Calculated properties

| Formula | Symmetry | Case | Method | Result | experiment |
|---|---|---|---|---|---|
| Cs2Ag3Cl | P321, trigonal | non-spin-polarized | vdW-DF3-opt2 | mass per unit volume 4.90 g/cm3; Fermi-level density of states 0.274 per eV per atom | - |
| Na2CuCoF6 | P-1 | - | r²SCAN | mass per unit volume 4.05 g/cm3; formation energy with respect to competing phases 1 meV/atom; cohesive energy Ec 4.04 eV/atom | - |
| HfNiSi2 | P4/nmm, tetragonal | - | r²SCAN | mass per unit volume 8.26 g/cm3; formation energy with respect to competing phases 89 meV/atom; cohesive energy Ec 5.71 eV/atom; Fermi-level density of states 0.52 per eV per atom | - |
| Au4Al | P213, cubic | - | GGA-PBE | mass per unit volume 15.53 g/cm3; formation energy with respect to competing phases -10 meV/atom; cohesive energy Ec 3.34 eV/atom; Fermi-level density of states 0.30 per eV per atom | Au4Al (cubic, P4132): density = 16.2 g/cm³ |
| CrVO3 | R32, rhombohedral | - | r²SCAN+U | mass per unit volume 5.04 g/cm3 | - |
| KHS | P21/m, monoclinic | - | r²SCAN | mass per unit volume 1.73 g/cm3; formation energy with respect to competing phases -170 meV/atom; cohesive energy Ec 2.96 eV/atom | KHS (B22, R-3m): density = 1.71 g/cm³ |
| TiRuSn4 | P6222, hexagonal | - | r²SCAN | mass per unit volume 8.37 g/cm3; cohesive energy Ec 4.19 eV/atom; Fermi-level density of states 0.562 per eV per atom | - |
| Li2Fe2(SO4)2F3 | R3 | - | r²SCAN+U | mass per unit volume 3.12 g/cm3; formation energy with respect to competing phases 36 meV/atom | - |
| NaAuIn2 | Cmcm, orthorhombic | - | r²SCAN | mass per unit volume 8.07 g/cm3; formation energy with respect to competing phases -46 meV/atom; Fermi-level density of states 0.31 per eV per atom | - |
| BeTe | F-43m, cubic | under biaxial strain of +1.5% in the (001) plane | GGA-PBEsol | mass per unit volume 5.045 g/cm3; average nearest-neighbor distance 2.445 Å; smallest first-neighbour distance of tellurium 2.445 Å; longest center-to-vertex distance in the Te coordination polyhedron 2.445 Å; ε⊥ (normal to the (001) plane) -1.234 % | unstrained BeTe (zincblende, F-43m): density = 5.09 g/cm³ (calculated (X-ray) density) |
| Cs3LiAg2Te3 | P3m1, trigonal | - | r²SCAN+rVV10 | mass per unit volume 5.04 g/cm3; formation energy with respect to competing phases 18 meV/atom; cohesive energy Ec 2.90 eV/atom | - |
| LaTcO2N | Pnma, orthorhombic | - | r²SCAN | mass per unit volume 7.49 g/cm3; formation energy with respect to competing phases 125 meV/atom; cohesive energy Ec 6.18 eV/atom | - |
| TaNiBi | Pmma, orthorhombic | - | r²SCAN | mass per unit volume 11.81 g/cm3; cohesive energy Ec 4.98 eV/atom; Fermi-level density of states 0.931 per eV per atom | - |
| CsTmCdTe3 | Cmcm, orthorhombic | - | GGA-PBE | mass per unit volume 5.71 g/cm3; formation energy with respect to competing phases -12 meV/atom | density = 6.036 g/cm³ (orthorhombic, X-ray density) |
| alpha-B | - | - | r²SCAN | mass per unit volume 2.48 g/cm3; formation energy with respect to competing phases 0 meV/atom; cohesive energy Ec 6.19 eV/atom | B (phase not stated): cohesive energy = 6.03 eV per atom (sublimation energy); B (β, R-3m): density = 2.34 g/cm³ (single crystal, 293 K) |
| RbLiCrO4 | P31c, trigonal | - | GGA-PBE | mass per unit volume 2.86 g/cm3; formation energy with respect to competing phases -17 meV/atom; cohesive energy Ec 4.79 eV/atom | - |
| Rb3SbTe4 | R3c, rhombohedral | - | r²SCAN+rVV10 | mass per unit volume 4.44 g/cm3; formation energy with respect to competing phases 20 meV/atom; cohesive energy Ec 2.73 eV/atom | - |
| FeCoSi | Immm | - | r²SCAN | mass per unit volume 7.41 g/cm3; formation energy with respect to competing phases 37 meV/atom; cohesive energy Ec 5.04 eV/atom; Fermi-level density of states 0.24 per eV per atom | - |
| zinc-blende MnTe | - | - | r²SCAN+rVV10 | mass per unit volume 4.91 g/cm3; formation energy with respect to competing phases 17 meV/atom; cohesive energy Ec 3.52 eV/atom | MnTe (P63/mmc): cohesive energy = 585 kJ/mol (heats of formation); MnTe (hexagonal, P63/mmc): density = 6.2 g/cm³ |
| LaFe5As3 | P21/m, monoclinic | - | r²SCAN | mass per unit volume 7.37 g/cm3; cohesive energy Ec 4.34 eV/atom; Fermi-level density of states 0.398 per eV per atom | - |
| MgNiGa2 | Cmcm, orthorhombic | - | r²SCAN | mass per unit volume 6.06 g/cm3; formation energy with respect to competing phases -2 meV/atom; cohesive energy Ec 3.35 eV/atom; Fermi-level density of states 0.33 per eV per atom | - |
| CaSnP2Se6 | P21 | - | r²SCAN | mass per unit volume 4.45 g/cm3; formation energy with respect to competing phases 12 meV/atom; cohesive energy Ec 3.39 eV/atom | - |
| LaPt2Al2 | I4/mmm | - | GGA-PBEsol | mass per unit volume 10.03 g/cm3; Fermi-level density of states 0.65 per eV per atom | - |
| LuPb2 | Cmcm, orthorhombic | - | r²SCAN | mass per unit volume 11.89 g/cm3; formation energy with respect to competing phases -4 meV/atom; cohesive energy Ec 3.67 eV/atom; Fermi-level density of states 0.48 per eV per atom | - |
| La2FeVO6 | P21/c, monoclinic | - | r²SCAN+U | mass per unit volume 6.54 g/cm3; formation energy with respect to competing phases 7 meV/atom | - |
| LuTiO3Cl | C2/m, monoclinic | - | GGA-PBE | mass per unit volume 5.71 g/cm3; formation energy with respect to competing phases 0 meV/atom; cohesive energy Ec 6.43 eV/atom | - |
| Na2BaPb | Pmmn | - | r²SCAN | mass per unit volume 4.40 g/cm3; formation energy with respect to competing phases -15 meV/atom; cohesive energy Ec 2.17 eV/atom; Fermi-level density of states 0.03 per eV per atom | - |
| TiS2 | Pbcn | - | r²SCAN | mass per unit volume 3.236 g/cm3; average nearest-neighbor distance 2.338 Å; unit cell dimension a 5.459 Å; lattice parameter b 7.005 Å; c lattice constant 6.011 Å; average distance from the S site to its 3 nearest neighbors 2.432 Å | TiS2 (hexagonal, P-3m1): density = 3.22 g/cm³ |
| Sr2MnPtO6 | Fm-3m | - | r²SCAN+U | mass per unit volume 7.27 g/cm3; formation energy with respect to competing phases 96 meV/atom; Fermi-level density of states 0.34 per eV per atom | - |
| Pd2S3Cl | C2/m, monoclinic | - | rev-vdW-DF2 | mass per unit volume 4.83 g/cm3; formation energy with respect to competing phases 30 meV/atom | - |
| K2CuO2 | Immm, orthorhombic | - | r²SCAN | mass per unit volume 3.49 g/cm3; formation energy with respect to competing phases 107 meV/atom; cohesive energy Ec 3.36 eV/atom | - |
| NiTcF6 | I4/m | - | r²SCAN+U | mass per unit volume 3.92 g/cm3; formation energy with respect to competing phases 25 meV/atom | - |